First-principles data

monoclinic EuSnF<sub>7</sub> [P2<sub>1</sub>, no. 4] by r²SCAN => E<sub>VBM</sub> − E<sub>VBM</sub>(opposite spin) 1.10 eV, opposite-spin conduction band edge above the CBM 3.74 eV
monoclinic CrRhCl<sub>6</sub> [C2, no. 5] by r²SCAN+U+rVV10 => E<sub>VBM</sub> − E<sub>VBM</sub>(opposite spin) 0.05 eV, opposite-spin conduction band edge above the CBM 0.04 eV
Am3Si6N11 [P4bm] by r²SCAN => E<sub>VBM</sub> − E<sub>VBM</sub>(opposite spin) 0.97 eV, opposite-spin conduction band edge above the CBM 2.44 eV